formula, space group, theory, result
KNi16Be12HgSe4, P4/mmm, r²SCAN, cell volume (34 atoms) 415.8 Å³; volume per atom 12.23 Å³
B2Te5, I4/m, PET-OMat-S (machine-learned potential), cell volume (Z = 2) 402.1 Å³
MgZnSeTe, R3m, HSE, cell volume (hexagonal axes) 333.6 Å³; number of formula units Z 3; volume per atom 27.80 Å³
Nb6TeS, Pm-3, r²SCAN, cell volume 138.2 Å³; number of atoms in the cell 8
BaPtSO6, P312, PET-OMat-S (machine-learned potential), cell volume (Z = 1) 125.6 Å³; volume per atom 13.95 Å³
Bi6MgZr6F44, F-43m, PBE0, cell volume (228 atoms) 4289 Å³
RbTlBr3, C2/m, r2SCAN+rVV10, cell volume 654.0 Å³; number of atoms in the cell 20
LuGeBi, Cmcm, PBEsol+U+D3(BJ), cell volume 271.7 Å³; number of atoms in the cell 12
RbNb3O2N4, Immm, r²SCAN, cell volume 618.8 Å³; number of formula units Z 4
Ti3Pt2NiSi3, Imm2, r²SCAN, cell volume (Z = 2) 287.9 Å³
CaIn2CdCl6, R3, r²SCAN, "cell volume (hexagonal axes, Z = 3) 863.4 Å³"
Ga2SnBi2, I4/mmm, MACE-MPA-0 (machine-learned potential), cell volume (10 atoms) 271.1 Å³; volume per atom 27.11 Å³
HfPt2S3Se3, Cm, rVV10, cell volume (18 atoms) 398.2 Å³
MgAl2GeO6, C2/c, MACE-MPA-0 (machine-learned potential), cell volume 465.3 Å³; number of atoms in the cell 40
FeRhAl2, I4/mmm, r²SCAN, cell volume (Z = 2) 103.7 Å³; volume per atom 12.96 Å³
In4Sb3Se, Pmm2, SevenNet-l3i5 (machine-learned potential), cell volume (Z = 1) 231.0 Å³
Ti3W2Al, P4/mmm, HSE, cell volume (6 atoms) 96.33 Å³
RbScO2, R-3m, r2SCAN+rVV10, cell volume (hexagonal axes) 173.8 Å³; number of formula units Z 3
Mg3MnO4, Pmmm, GGA-PBEsol, cell volume (Z = 1) 77.30 Å³
BaPb3Se3S, I4/mmm, HSE, cell volume (Z = 4) 975.6 Å³
Hf4Zr2CP5, Cm, GGA-PBEsol, cell volume 401.4 Å³; number of formula units Z 2
NdCrO3, Pnma, r²SCAN, cell volume 230.0 Å³; number of formula units Z 4
ZnAl2Te4, P-42m, LAK, cell volume (7 atoms) 226.1 Å³
PbTe3, P4/nmm, MACE-MPA-0 (machine-learned potential), cell volume (Z = 2) 271.7 Å³
Heusler Ru2MnGe, -, B3LYP, cell volume (16 atoms) 222.1 Å³
Ba2GaSnN, P21/m, r2SCAN+rVV10, cell volume 290.3 Å³; number of formula units Z 2
Sc3Hf2TaCo6, Cmmm, r²SCAN, cell volume 372.4 Å³; number of atoms in the cell 24; volume per atom 15.52 Å³
Y4Si3Ge5, C2, GGA-PBEsol, cell volume 485.8 Å³; number of formula units Z 2
Na2Te2O5, C2/c, r²SCAN, cell volume (Z = 8) 1094 Å³
Pt2AuCu2Pd3, C2/m, GGA-PBEsol, cell volume 228.4 Å³; number of formula units Z 2
Ni7Ag, Fm-3m, PET-OMat-S (machine-learned potential), cell volume 371.7 Å³; number of formula units Z 4; volume per atom 11.61 Å³
Pd, Fm-3m, GGA-PBE, cell volume 61.95 Å³; number of atoms in the cell 4